formula & space group & theory & remark & result \\
\hline
orthorhombic BaTm$_{2}$NiO$_{5}$ & Immm, No. 71 & r2SCAN & - & T$_{MF}$ (4f moments excluded) 281 K; paramagnetic Curie temperature θ$_{p}$ with 4f moments omitted -266 K; energy width of the spin-wave spectrum 80 meV; speed of the fastest magnons 45 km s⁻¹ \\
ErCoSn & Pnma & r2SCAN & - & T$_{MF}$ (4f moments excluded) 388 K \\
tetragonal TbMn$_{4}$Al$_{8}$ & I4/mmm, No. 139 & r2SCAN & With all its spins parallel, the crystal lies 21 meV per spin above this order in r2SCAN, which is far less than in the model. So its spins don't follow the model, and none of these values can be relied on & T$_{MF}$ (4f moments excluded) 1030 K; paramagnetic Curie temperature θ$_{p}$ with 4f moments omitted -851 K; energy width of the spin-wave spectrum 320 meV; speed of the fastest magnons 110 km s⁻¹ \\